Calculated properties

Q: What does r2SCAN+rVV10 give for melt-quenched amorphous B57C25N18 (1.877 g/cm3) (remark: a learned potential made the glass)?
A: The phonon contribution to the entropy at 300 K is 0.960 k_B per atom and the zero point energy EZP is 135 meV/atom.

Task: estimate the r2SCAN+rVV10 result for melt-quenched amorphous In15S85 (remark: a learned potential made the glass).
Answer: phonon contribution to the entropy at 300 K 3.99 k_B per atom and zero point energy EZP 39.9 meV/atom

Q: What does r2SCAN+rVV10 give for melt-quenched amorphous Si0.66N0.34 (2.551 g/cm3) (remark: a learned potential made the glass)?
A: The phonon contribution to the entropy at 300 K is 1.74 k_B per atom and the zero point energy EZP is 86.7 meV/atom.

Q: What does r2SCAN+rVV10 give for melt-quenched amorphous Se0.5Te0.5 (remark: a learned potential made the glass)?
A: The phonon contribution to the entropy at 300 K is 5.85 k_B per atom and the zero point energy EZP is 19.4 meV/atom.

Q: What does r2SCAN+rVV10 give for melt-quenched amorphous Zr0.57Hf0.43O2 (remark: a learned potential made the glass)?
A: The phonon contribution to the entropy at 300 K is 2.35 k_B per atom and the zero point energy EZP is 67.8 meV/atom.

Task: estimate the r2SCAN result for a-B12Co29Fe11Ni48 (remark: a learned potential made the glass).
Answer: phonon contribution to the entropy at 300 K 3.28 k_B per atom and zero point energy EZP 43.1 meV/atom

Task: estimate the r2SCAN+rVV10 result for amorphous Si56Li29Y15 oxide (remark: a learned potential made the glass).
Answer: phonon contribution to the entropy at 300 K 1.88 k_B per atom and zero point energy EZP 91.5 meV/atom

Task: estimate the r2SCAN+rVV10 result for melt-quenched amorphous Al0.65Zr0.24Si0.11O1.675 (remark: a learned potential made the glass).
Answer: phonon contribution to the entropy at 300 K 1.78 k_B per atom and zero point energy EZP 86.5 meV/atom